Crystal  Symmetry  Method  Optical-to-electrical conversion efficiency under 405 nm laser irradiation [%]
Li<sub>4</sub>TiS<sub>4</sub>  I-42m, No. 121  a photovoltaic cell's simulation (drift-diffusion, with HSE06's gap and AMSET on r²SCAN's bands)  0.00